{"formula": "cubic MnNi3Se4", "sg": "P-43m, cubic", "xc": "DFT (r2SCAN)", "volume of the conventional unit cell (8 atoms) [Å³]": 150.9}
{"formula": "TiMoWNiGe8", "sg": "Pm", "xc": "PET-OMat-S (machine-learned potential)", "unit cell volume (Z = 1) [Å³]": 195.5, "volume per atom [Å³]": 16.29}
{"formula": "monoclinic BaCaGaGeN", "sg": "P21/m, monoclinic", "xc": "DFT (r2SCAN)", "volume of the conventional unit cell [Å³]": 232.4, "number of atoms in the cell": 10}
{"formula": "orthorhombic Co2HfGe", "sg": "Cmcm, orthorhombic", "xc": "DFT (r2SCAN)", "unit-cell volume [Å³]": 226.9, "number of formula units Z": 4, "volume per atom [Å³]": 14.18}
{"formula": "triclinic Y2Sc2Te2Se3S2", "sg": "P-1, triclinic", "xc": "DFT (r2SCAN)", "cell volume [Å³]": 287.8, "number of atoms in the cell": 11}
{"formula": "tetragonal TiSnS4", "sg": "P-4m2, tetragonal", "xc": "DFT (PBEsol)", "unit cell volume (Z = 4) [Å³]": 504.4, "volume per atom [Å³]": 21.02}
{"formula": "tetragonal HfCoIn5", "sg": "P4/mmm, tetragonal", "xc": "r2SCAN+rVV10", "volume of the conventional unit cell (Z = 1) [Å³]": 142.8}
{"formula": "monoclinic MgV2O6", "sg": "C2/m, monoclinic", "xc": "mBEEF", "remark": "doubtful: this method may have relaxed the cell to another structure than the given one", "unit-cell volume (18 atoms) [Å³]": 241.2, "volume per atom [Å³]": 13.40}
{"formula": "tetragonal Ag2CuTaTe4", "sg": "P-42m, tetragonal", "xc": "DFT (r2SCAN)", "volume of the conventional unit cell (8 atoms) [Å³]": 247.2}
{"formula": "BiGaSe2Te", "sg": "R3m", "xc": "PET-MAD-S 1.6+D3(BJ) (machine-learned potential)", "volume of the unit cell (hexagonal axes) [Å³]": 404.1, "number of atoms in the cell": 15}
{"formula": "cubic SrLaNi4", "sg": "F-43m, cubic", "xc": "r2SCAN+rVV10", "volume of the conventional unit cell [Å³]": 385.7, "number of atoms in the cell": 24}
{"formula": "tetragonal Pa2ZnC2", "sg": "I4/mmm, tetragonal", "xc": "DFT (r2SCAN)", "unit cell volume (Z = 2) [Å³]": 162.2, "volume per atom [Å³]": 16.22}
{"formula": "hexagonal Pd3Pt3Sn2Si", "sg": "P-62m, hexagonal", "xc": "DFT (r2SCAN)", "cell volume (Z = 1) [Å³]": 146.9}
{"formula": "tetragonal SrCaMnO4", "sg": "I4mm, tetragonal", "xc": "DFT (r2SCAN)", "conventional cell volume [Å³]": 169.7, "number of atoms in the cell": 14}
{"formula": "orthorhombic ZnGe4AsF", "sg": "Pmma, orthorhombic", "xc": "DFT (r2SCAN)", "volume of the conventional unit cell [Å³]": 292.0, "number of atoms in the cell": 14}
{"formula": "tetragonal Mg3ZrIr4", "sg": "P4/mmm, tetragonal", "xc": "SevenNet-0 (machine-learned potential)", "unit cell volume (Z = 1) [Å³]": 129.4}
{"formula": "monoclinic Zn4SbPN6", "sg": "Cm, monoclinic", "xc": "DFT (PBEsol)", "volume of the conventional unit cell (24 atoms) [Å³]": 279.0}
{"formula": "half-Heusler HfPdSn", "sg": "F-43m", "xc": "DFT (r2SCAN)", "conventional cell volume [Å³]": 252.8, "number of formula units Z": 4}
{"formula": "monoclinic TiMo4Co", "sg": "C2/m, monoclinic", "xc": "PET-OMat-S (machine-learned potential)", "unit-cell volume (Z = 2) [Å³]": 180.5, "volume per atom [Å³]": 15.05}
{"formula": "L11 CoPt", "sg": "R-3m, rhombohedral", "xc": "PET-OMat-S (machine-learned potential)", "unit-cell volume (hexagonal axes) [Å³]": 81.48, "number of formula units Z": 3, "volume per atom [Å³]": 13.58}
{"formula": "monoclinic HgPdV2S4", "sg": "C2/m, monoclinic", "xc": "DFT (r2SCAN)", "cell volume [Å³]": 299.5, "number of formula units Z": 2, "volume per atom [Å³]": 18.72}
{"formula": "trigonal La2CoN", "sg": "P-3m1, trigonal", "xc": "DFT (r2SCAN)", "volume of the unit cell [Å³]": 178.6, "number of formula units Z": 2}
{"formula": "orthorhombic BaSr2Cu", "sg": "Cmcm, orthorhombic", "xc": "r2SCAN+rVV10", "unit-cell volume (Z = 4) [Å³]": 684.6, "volume per atom [Å³]": 42.79}
{"formula": "orthorhombic Cs2Rb2Mg3CdP4", "sg": "Fmm2, orthorhombic", "xc": "DFT (PBEsol)", "cell volume V [Å³]": 1314, "number of atoms in the cell": 48}
{"formula": "orthorhombic (NH4)2Cd3(SO4)3(OH)2·2H2O", "sg": "Cmc21, orthorhombic", "xc": "r2SCAN+rVV10", "conventional cell volume [Å³]": 1455, "number of atoms in the cell": 152}
{"formula": "tetragonal Mg2GeSe4", "sg": "I-42m, tetragonal", "xc": "r2SCAN+rVV10", "unit cell volume (14 atoms) [Å³]": 379.3}
{"formula": "tetragonal BaMg16Zn15Te32", "sg": "I-42m, tetragonal", "xc": "DFT (r2SCAN)", "cell volume (128 atoms) [Å³]": 4081}
{"formula": "orthorhombic Ba4SeCl6", "sg": "Imm2, orthorhombic", "xc": "r2SCAN+rVV10", "unit cell volume (22 atoms) [Å³]": 668.4}
{"formula": "cubic CsTlF2", "sg": "Fm-3m, cubic", "xc": "r2SCAN+rVV10", "conventional cell volume (16 atoms) [Å³]": 335.8, "volume per atom [Å³]": 20.99}
{"formula": "rhombohedral MgTi3Pt4", "sg": "R-3m, rhombohedral", "xc": "DFT (PBEsol)", "unit-cell volume (hexagonal axes) [Å³]": 377.7, "number of atoms in the cell": 24, "volume per atom [Å³]": 15.74}
{"formula": "cubic Ag2WO4", "xc": "vdW-DF-cx", "unit-cell volume [Å³]": 806.4, "number of atoms in the cell": 56}
{"formula": "tetragonal Cs2SrI2Cl2", "sg": "I4/mmm, tetragonal", "xc": "r2SCAN+rVV10", "volume of the conventional unit cell [Å³]": 604.1, "number of atoms in the cell": 14}